Computed values

Cd2SbAs [Pca2_1] by r2SCAN+rVV10 => volume of the unit cell 417.4 Å³, number of formula units Z 4